Simulation summary

Within r2SCAN+U, Sr$_{3}$Sn$_{2}$MoO$_{9}$ in No. 12 is found to have a gap slope with pressure of -0.1 meV/GPa, a calculated gap slope with log volume of 0.02 eV, a calculated least direct gap slope with log volume of -0.02 eV, a log moment slope with log volume of 0.17 and a hydrostatic bulk modulus of 169 GPa. Within r2SCAN+rVV10, HgZnTe$_{2}$ in No. 31 is found to have a gap slope with pressure of 71.3 meV/GPa, a calculated gap slope with log volume of -3.34 eV, a calculated least direct gap slope with log volume of -3.34 eV and a hydrostatic bulk modulus of 46.8 GPa. Within r²SCAN, Rb$_{3}$(B$_{12}$H$_{12}$)Cl in No. 166 is found to have a gap slope with pressure of 144 meV/GPa, a calculated gap slope with log volume of -2.55 eV, a calculated least direct gap slope with log volume of -2.91 eV and a hydrostatic bulk modulus of 17.7 GPa. Rb$_{2}$CeP$_{2}$S$_{7}$ in No. 5 was studied in r2SCAN+rVV10, where its gap slope with pressure equals -45.5 meV/GPa, its calculated gap slope with log volume equals 0.58 eV, its calculated least direct gap slope with log volume equals 0.57 eV, its log moment slope with log volume equals 0.01 and its hydrostatic bulk modulus equals 12.7 GPa. Within r2SCAN+U, Dy2Mo2O7 in I41/a (remark: 4f levels left out; 4f moments left out) is found to have a gap slope with pressure of -10.4 meV/GPa, a calculated gap slope with log volume of 2.07 eV, a calculated least direct gap slope with log volume of 1.29 eV, a log moment slope with log volume of 0.15 and a hydrostatic bulk modulus of 200 GPa. Rb$_{3}$AsO$_{4}$ in No. 62 was studied in r²SCAN, where its gap slope with pressure equals 116 meV/GPa, its calculated gap slope with log volume equals -4.09 eV, its calculated least direct gap slope with log volume equals -3.92 eV and its hydrostatic bulk modulus equals 35.1 GPa. Sr4PbTe5 in I4/mmm was studied in r2SCAN+rVV10, where its gap slope with pressure equals -19.0 meV/GPa, its calculated gap slope with log volume equals 0.72 eV, its calculated least direct gap slope with log volume equals 0.72 eV and its hydrostatic bulk modulus equals 38.0 GPa.